First-principles data

- monoclinic SrPd2F6 in C2/m: r²SCAN+rVV10 shifted to the HSE06 gap theoretical blueshift of the absorption onset from the bandgap 0.39 eV, direct absorption onset at α = 10 μm⁻¹ 2.94 eV, linear absorption coefficient (direct transitions, 589 nm) 0.00 per μm, ideal solar conversion efficiency of a 0.5 micron thick PV cell without phonon-assisted absorption 6.7 %
- rhombohedral Ba7Zr(BO3)6 in R-3, missing oxygen atom (V_O), frac. coords [0.04, 0.87, 0.17], Wyckoff symbol 18f: DD-RSH-CAM (−/2−) charge transition level above the VBM 7.32 eV
- rhombohedral KSb(PO4)2 in R-3: r²SCAN + SOC VB spin splitting 0.00 meV, linear-in-k valence-band spin-splitting parameter 0.00 eV Å, SOC-induced conduction-band spin splitting 0.00 meV, coefficient α of the linear-in-k spin splitting in the conduction band 0.00 eV Å
- trigonal YScAg2Ge2 in P3m1: r2SCAN elastic stiffness C11 171 GPa, elastic stiffness C12 88.9 GPa, elastic stiffness C13 49.3 GPa, elastic stiffness C33 133 GPa, elastic stiffness C44 55.5 GPa, elastic stiffness C14 4.1 GPa
- monoclinic Cs2CaCe2Se6 in C2/m: r²SCAN+rVV10 mean atomic volume 35.7 Å^3/atom
- tetragonal MgIr4Zn8 in I4/mmm: r2SCAN abs. cross section per particle volume (small sphere in water, 400–700 nm) 29 μm²/μm³, abs. cross section per particle volume (small sphere in water, 700–1350 nm) 7.0 μm²/μm³
- MnFe(PO4)2 in Pmn21: r²SCAN+U and HSE06 clamped-ion dielectric permittivity ε(∞) 3.55, ionic permittivity 6.04, index of refraction (n) 1.89, birefringence 0.110, reflectivity below the band gap 0.094, electronic polarizability volume 15.2 Å³ per formula unit
- La2Ni4AgSn3 in P-4m2: r2SCAN average Bader volume of La 22.3 Å³, average Bader volume of Ni 16.5 Å³, average Bader volume of Ag 20.2 Å³, average Bader volume of Sn 23.0 Å³
- tetragonal Ti2IrPdCu2In2 in P-4m2, Ir-193 Moessbauer spectrometry: r2SCAN isomeric shift of iridium referred to Ir metal 0.83 mm/s
- ilmenite-type ZnGeO3 in R-3, missing germanium atom (V_Ge): r²SCAN with HSE06 band edges (3−/4−) charge transition level above the VBM 3.08 eV, (3−/4−) charge transition level below the CBM 1.33 eV
- monoclinic BaCeCl6 in C2/m: r²SCAN+rVV10 shifted to the HSE06 gap static index of refraction (electronic only) 1.86, clamped-ion dielectric permittivity ε(∞) 3.48, real refractive index (589 nm) 1.94, long-wavelength Δn 0.106, birefringence at 589 nm 0.132, Abbe's number 12
- ZrTe5 in Cm: HSE06 + SOC ratio of electrical conductivity to relaxation time along the highest-conductivity axis at 300 K without doping 0.0060 ×10¹⁸ per Ω m s, ratio of electrical conductivity to relaxation time along the highest-conductivity axis at 600 K without doping 0.44 ×10¹⁸ per Ω m s, ratio of electrical conductivity to relaxation time along the highest-conductivity axis at 900 K without doping 2.5 ×10¹⁸ per Ω m s, σ2/τ (undoped, 300 K) 0.0056 ×10¹⁸ per Ω m s, σ2/τ (undoped, 600 K) 0.39 ×10¹⁸ per Ω m s, σ2/τ (undoped, 900 K) 2.1 ×10¹⁸ per Ω m s
- monoclinic Hg2PuF4 in C2/m: r²SCAN+U mean atomic volume 24.0 Å^3/atom
- Pm-3m ScPd3(110) on R-3m RbNdO2(10-14): r²SCAN+rVV10 with HSE06 band edges (remark: this method failed a lab check: a barrier's change between two metals on one substrate; 4f levels left out) n-type SBH 0.72 eV, p-type SBH 4.07 eV
- cubic Sr2CrTaO6 in Fm-3m: HSE06 largest atom-resolved magnetic moment 2.40 μ_B, net magnetization 0.00 T, energy change from FM to the most stable non-FM ordering -19 meV per magnetic atom
- cubic Ba2TiSnO6 in Fm-3m, 600 K: r2SCAN lattice thermal conductivity 4.1 W/mK, κ_lat without phonon-isotope scattering 4.1 W/mK, κph with boundary scattering for 100 nm grains 3.3 W/mK, lattice thermal diffusivity αL 1.4 mm²/s, isochoric heat capacity per unit volume 2.92 MJ/(m³ K), specific-heat-weighted anharmonic phonon linewidth in percent of frequency 5.0
- 1T-HfSe2 in P-3m1, +0.8% uniaxial strain parallel to [1-100]: PET-MAD-S 1.6+D3(BJ) (machine-learned potential) lowest q = 0 optical phonon frequency ν_opt (minus sign if imaginary) 110.5 cm-1
- cubic Na3SbS4: r2SCAN frequency of the most intense Raman mode 360 cm-1, percentage of the total Raman spectral area in the strongest line 62, scattering efficiency of the strongest Raman line 2400 ×10⁻⁹ per cm per sr, summed Raman efficiency ΣS_i (all peaks) 3900 ×10⁻⁹ per cm per sr, average electronic contribution to the dielectric constant 4.36
- ScMgNi in I4mm: r2SCAN distance between the nearest scandium and nickel atoms 2.63 angstrom, distance between the nearest magnesium and nickel atoms 2.72 angstrom
- tetragonal Mg2FeF6 in P42/mnm: r²SCAN+U mean atomic volume 11.3 Å^3/atom
- orthorhombic ordered InP0.25As0.25Sb0.5 in Pmm2, 3 GPa: r²SCAN+D3(BJ) theoretical band gap 0.37 eV
- monoclinic AlPS4 in C2/m, neutral missing sulfur atom (V_S) (1-fold site), calculated in a cell of 48 atoms: HISS theoretical largest spacing between adjacent energy levels near the Fermi level 3.101 eV, theoretical occupied-unoccupied gap 3.101 eV
- hexagonal Sn2MoS2 in P-6m2: r2SCAN degree of current spin polarization (negative when minority-spin dominated) 0.00 %, ωp,min over all directions 0.79 eV, intraband plasma frequency maximised over crystal directions 8.03 eV, electron mean free path–resistivity product λρ_0 14.6 10⁻¹⁶ Ω m², ρλ along the best axis 9.9 10⁻¹⁶ Ω m², worst-axis ρλ product 415.8 10⁻¹⁶ Ω m²
- monoclinic Zr6C5O in C2/m: r2SCAN mean atomic volume 12.9 Å^3/atom